DFT results

cubic La<sub>12</sub>Co<sub>6</sub>Bi (Im-3) | r2SCAN | net spin magnetisation including spin-orbit coupling 0.70 μB per formula unit